DFT results

cubic ScZnIn in F-43m
functional: SCAN
conventional cell volume: 250.9 Å³
number of formula units Z: 4

tetragonal Y2LuInO in P4/mmm
functional: DFT-PBEsol
conventional cell volume: 102.8 Å³
number of formula units Z: 1
volume per atom: 20.56 Å³

HfSiN2O in Cm
functional: MACE-MPA-0 (machine-learned potential)
conventional cell volume (Z = 4): 286.2 Å³

AuSn in P21/m
functional: r2SCAN+rVV10
conventional cell volume: 86.58 Å³
number of atoms in the cell: 4
volume per atom: 21.64 Å³

orthorhombic Y2Hf2O7 in Cmcm
functional: DFT-r2SCAN
conventional cell volume: 553.5 Å³
number of atoms in the cell: 44
volume per atom: 12.58 Å³

Y3Sc2Al3O12 in Ia-3d
functional: DFT-HSE06
conventional cell volume: 1867 Å³
number of formula units Z: 8
volume per atom: 11.67 Å³

Nb3CN2 in Immm
functional: DFT-r2SCAN
conventional cell volume (Z = 2): 131.8 Å³

monoclinic K2CuIn3Se6 in C2/c
functional: HSE06+D3
remark: it relaxed far from the starting structure
conventional cell volume: 2652 Å³
number of atoms in the cell: 96

Ti5RhPd4 in P4/mmm
functional: DFT-r2SCAN
conventional cell volume: 153.2 Å³
number of atoms in the cell: 10
volume per atom: 15.32 Å³

monoclinic Zr2N2O in C2/m
functional: SevenNet-l3i5 (machine-learned potential)
conventional cell volume (Z = 6): 375.8 Å³
volume per atom: 12.53 Å³

triclinic K4LiSn2N3 in P1
functional: DFT-r2SCAN
conventional cell volume: 586.2 Å³
number of formula units Z: 2
volume per atom: 29.31 Å³

orthorhombic H2O in Cmc21
functional: HSE06+D3
conventional cell volume: 239.8 Å³
number of atoms in the cell: 24
volume per atom: 9.990 Å³

orthorhombic I in Cmce
functional: rev-vdW-DF2
conventional cell volume (8 atoms): 321.2 Å³

rhombohedral Rb3LiPa3S8 in R-3m
functional: r2SCAN+rVV10
conventional cell volume (hexagonal axes, Z = 3): 1310 Å³

FeNiPt2 in Cmmm
functional: DFT-r2SCAN
conventional cell volume (Z = 2): 108.3 Å³
volume per atom: 13.54 Å³

tetragonal perovskite CsAgF3
functional: DFT-PBE
conventional cell volume (Z = 4): 379.1 Å³

Mo6N7 in P63mc
functional: DFT-r2SCAN
conventional cell volume: 256.6 Å³
number of formula units Z: 2

LaCuOS in Cmme
functional: MS0
conventional cell volume: 292.0 Å³
number of formula units Z: 4
volume per atom: 18.25 Å³

tetragonal Y2LiSn in P4/mmm
functional: DFT-HSE06
conventional cell volume: 102.6 Å³
number of formula units Z: 1

HfTi2N3 in C2/m
functional: DFT-r2SCAN
conventional cell volume: 246.2 Å³
number of formula units Z: 4

tetragonal In2AlP2As in I4/mmm
functional: BEEF-vdW
conventional cell volume (12 atoms): 247.5 Å³
volume per atom: 20.62 Å³

Sr5Mg3Ge4 in P-43m
functional: DFT-r2SCAN
conventional cell volume (Z = 1): 373.3 Å³

FeCoPd in P3m1
functional: MACE-MPA-0 (machine-learned potential)
conventional cell volume: 39.25 Å³
number of formula units Z: 1

CuAl2-type Zr2Ni
functional: DFT-HSE06
conventional cell volume: 219.2 Å³
number of formula units Z: 4